DFT results

PtPdS₄ (C2/m) was studied in r²SCAN+D3(BJ), where its volume of the conventional unit cell (Z = 2) equals 234.3 Å³.

Within MS2, VZnGa₂ (P4/mmm) is found to have a volume of the unit cell (Z = 1) of 56.71 Å³.

Within B3LYP, EuPd₂Si₂ (I4/mmm) is found to have a cell volume of 189.0 Å³, a number of formula units Z of 2 and a volume per atom of 18.90 Å³.

Within vdW-DF3-opt2, GeCl (P6₃/mmc) is found to have a unit cell volume of 248.6 Å³ and a number of formula units Z of 4.

InYGa (P6̄2m) was studied in PET-MAD-S 1.6 (machine-learned potential), where its cell volume V (Z = 3) equals 205.7 Å³.

Within GGA-PBEsol, SrSnSe₂ (Cm) is found to have a unit cell volume of 226.7 Å³ and a number of atoms in the cell of 8.

Within SevenNet-0 (machine-learned potential), HfZrN₂O (I4mm) is found to have a unit-cell volume of 178.6 Å³, a number of formula units Z of 2 and a volume per atom of 17.86 Å³.

Sc₂P (P4/nmm) was studied in BEEF-vdW, where its cell volume V (6 atoms) equals 111.1 Å³ and its volume per atom equals 18.52 Å³.

Within GGA-PBE, AgAlSiS₄ (I4̄) is found to have a unit cell volume of 307.4 Å³, a number of atoms in the cell of 14 and a volume per atom of 21.96 Å³.

Within HSE06 hybrid DFT, Ru₃CoCu₆Al₂ (Cm) (remark: doubtful) is found to have a unit-cell volume (Z = 2) of 304.4 Å³.

Within GGA-PBEsol, Be2Zn3SSe4 (R3m) is found to have a volume of the unit cell (hexagonal axes) of 589.0 Å³ and a number of formula units Z of 3.

Pb2HfSnO6 (P4/mmm) was studied in GGA-PBE, where its unit cell volume equals 143.6 Å³, its number of formula units Z equals 1 and its volume per atom equals 14.36 Å³.

Within GGA-PBEsol, Te (P3₁21) (remark: doubtful: it relaxed to a cell whose proportions differ from the given one's by over 8%) is found to have a cell volume V (3 atoms) of 95.13 Å³ and a volume per atom of 31.71 Å³.

wurtzite-stannite Cu₂HgGeS₄ was studied in PET-OMAD-S (machine-learned potential), where its unit-cell volume (Z = 2) equals 310.9 Å³.

Within r2SCAN meta-GGA, Zr₆TaZn₅ (Immm) is found to have a unit cell volume of 450.7 Å³ and a number of formula units Z of 2.

TaAg2 (Cmcm) was studied in EAM (force field), where its unit-cell volume equals 212.6 Å³ and its number of atoms in the cell equals 12.